DFT results

Within r²SCAN+rVV10, C10H6ClNO2 [P21/c] is found to have an energy above hull (E_hull) of 398 meV per atom, an energy of cohesion of 5.22 eV/atom and a D_calc of 1.62 g cm⁻³. Within r²SCAN+rVV10, C7H5ClN4O [P21/c] is found to have an energy above hull (E_hull) of 482 meV per atom, an energy of cohesion of 4.86 eV/atom and a D_calc of 1.67 g cm⁻³. Within r²SCAN+U, LaLiNp2O8 [Cmmm] is found to have an energy above hull (E_hull) of 56 meV per atom and a D_calc of 7.03 g cm⁻³. Within r²SCAN+U, CeCl2LaO2 [P4mm] is found to have an energy above hull (E_hull) of 1 meV per atom and a D_calc of 5.45 g cm⁻³. Cs3Ca2At2Cl5 [I4/mmm] was studied in r²SCAN+rVV10, where its energy above hull (E_hull) equals 0.0 meV per atom, its D_calc equals 4.08 g cm⁻³ and its formation enthalpy with spin-orbit coupling equals -2.333 eV/atom. Within r²SCAN, silver orthovanadate [C2/c] is found to have an energy above hull (E_hull) of 0.0 meV per atom, an energy of cohesion of 4.34 eV/atom and a D_calc of 6.30 g cm⁻³. FrN2Ta [Fd-3m] was studied in r²SCAN, where its energy above hull (E_hull) equals 0.0 meV per atom, its D_calc equals 8.10 g cm⁻³ and its formation enthalpy with spin-orbit coupling equals -1.082 eV/atom. Within r²SCAN, dysprosium oxymolybdate [C2/c] (remark: 4f levels left out) is found to have an energy above hull (E_hull) of 0.0 meV per atom and a D_calc of 7.53 g cm⁻³. CrCs2O12Pu3 [C2/m] was studied in r²SCAN+U, where its energy above hull (E_hull) equals 189 meV per atom and its D_calc equals 6.70 g cm⁻³. CuRbTe4Y2 [Cmcm] was studied in r²SCAN+rVV10, where its energy above hull (E_hull) equals 6 meV per atom, its energy of cohesion equals 4.32 eV/atom, its D_calc equals 5.49 g cm⁻³ and its formation enthalpy with spin-orbit coupling equals -1.355 eV/atom. Ba2CaO6Pu [C2/m] was studied in r²SCAN, where its energy above hull (E_hull) equals 0.0 meV per atom, its energy of cohesion equals 5.77 eV/atom, its D_calc equals 6.76 g cm⁻³ and its formation enthalpy with spin-orbit coupling equals -3.180 eV/atom. Experimentally, Ba2CaO6Pu (phase not stated) has a formation enthalpy of -3067.5 kJ/mol (single crystal, 298.15 K). Within r²SCAN+U, Ba4LiO12Pu3 [C2/m] is found to have an energy above hull (E_hull) of 0.0 meV per atom and a D_calc of 7.59 g cm⁻³. RbHoMgCl6 [P-31c] was studied in r²SCAN+rVV10 (remark: 4f levels left out), where its energy above hull (E_hull) equals 26 meV per atom and its D_calc equals 2.97 g cm⁻³. Within r²SCAN+rVV10, Ba2Bi4Ca3 [P21/c] is found to have an energy above hull (E_hull) of 0.0 meV per atom, an energy of cohesion of 3.49 eV/atom, a D_calc of 6.38 g cm⁻³ and a formation enthalpy with spin-orbit coupling of -1.110 eV/atom. Within r²SCAN, Na2GeTeS4 [I-4] is found to have an energy above hull (E_hull) of 65 meV per atom, an energy of cohesion of 3.21 eV/atom, a D_calc of 3.32 g cm⁻³ and a formation enthalpy with spin-orbit coupling of -0.700 eV/atom. Br6LiNaPa [P-31c] was studied in r²SCAN+rVV10, where its energy above hull (E_hull) equals 3 meV per atom, its energy of cohesion equals 3.79 eV/atom, its D_calc equals 4.50 g cm⁻³ and its formation enthalpy with spin-orbit coupling equals -1.727 eV/atom. CuCrTiS4 [Cm] was studied in r²SCAN, where its energy above hull (E_hull) equals 80 meV per atom, its energy of cohesion equals 4.48 eV/atom and its D_calc equals 4.11 g cm⁻³. In experiments on CuCrTiS4 (spinel, Fd-3m), the density is 3.93 g/cm³ (X-ray density). Within r²SCAN+rVV10, Cl5InK4 [C2/m] is found to have an energy above hull (E_hull) of 33 meV per atom, an energy of cohesion of 3.30 eV/atom and a D_calc of 2.43 g cm⁻³. Cu2F9PbTl3 [C2/m] was studied in r²SCAN, where its energy above hull (E_hull) equals 40 meV per atom, its energy of cohesion equals 3.65 eV/atom, its D_calc equals 7.62 g cm⁻³ and its formation enthalpy with spin-orbit coupling equals -1.937 eV/atom. Within r²SCAN+rVV10, Bi2PrRb3Se6 [C2/m] (remark: 4f levels left out) is found to have an energy above hull (E_hull) of 1 meV per atom, a D_calc of 5.57 g cm⁻³ and a formation enthalpy with spin-orbit coupling of -1.237 eV/atom. C14H10ClNO3S [P-1] was studied in r²SCAN+rVV10, where its energy above hull (E_hull) equals 288 meV per atom, its energy of cohesion equals 5.14 eV/atom and its D_calc equals 1.64 g cm⁻³. Within r²SCAN+rVV10, Cl6InPbSc [P312] is found to have an energy above hull (E_hull) of 45 meV per atom, an energy of cohesion of 3.77 eV/atom, a D_calc of 3.50 g cm⁻³ and a formation enthalpy with spin-orbit coupling of -1.748 eV/atom. Within r²SCAN, Na7O24S6Ta [R-3] is found to have an energy above hull (E_hull) of 0.0 meV per atom, an energy of cohesion of 4.60 eV/atom, a D_calc of 3.07 g cm⁻³ and a formation enthalpy with spin-orbit coupling of -1.935 eV/atom. AlF6In [R-3] was studied in r²SCAN, where its energy above hull (E_hull) equals 0.0 meV per atom, its energy of cohesion equals 4.75 eV/atom and its D_calc equals 4.25 g cm⁻³. Within r²SCAN, rhombohedral aluminum carbide is found to have an energy above hull (E_hull) of 0.0 meV per atom, an energy of cohesion of 5.54 eV/atom and a D_calc of 2.98 g cm⁻³. Experimentally, it has a density of 2.99 g/cm³ (specific gravity). Within r²SCAN+rVV10, Br10IrLu6 [P-1] is found to have an energy above hull (E_hull) of 25 meV per atom, an energy of cohesion of 4.68 eV/atom, a D_calc of 6.79 g cm⁻³ and a formation enthalpy with spin-orbit coupling of -1.738 eV/atom. zinc thioaluminate [P-42m] was studied in r²SCAN, where its energy above hull (E_hull) equals 16 meV per atom, its energy of cohesion equals 4.11 eV/atom and its D_calc equals 2.85 g cm⁻³. As measured, ZnAl2S4 (wurtzite, P63mc) has a density of 2.65 g/cm³ (experimental density). Within r²SCAN+U+rVV10, Br2Cl2Mn [C2/c] is found to have an energy above hull (E_hull) of 152 meV per atom and a D_calc of 3.26 g cm⁻³. Within r²SCAN+rVV10, Br3PRb [P-1] is found to have an energy above hull (E_hull) of 60 meV per atom, an energy of cohesion of 2.72 eV/atom and a D_calc of 3.53 g cm⁻³. Br6Rb2U [Fm-3m] was studied in r²SCAN+U, where its energy above hull (E_hull) equals 11 meV per atom and its D_calc equals 4.38 g cm⁻³. Within r²SCAN+rVV10, BiCl5Zn [C2/c] is found to have an energy above hull (E_hull) of 59 meV per atom, an energy of cohesion of 2.80 eV/atom, a D_calc of 3.66 g cm⁻³ and a formation enthalpy with spin-orbit coupling of -1.190 eV/atom. Within r²SCAN, Al2Ca5Sn [I4/mcm] is found to have an energy above hull (E_hull) of 38 meV per atom, an energy of cohesion of 3.01 eV/atom, a D_calc of 2.48 g cm⁻³ and a formation enthalpy with spin-orbit coupling of -0.402 eV/atom.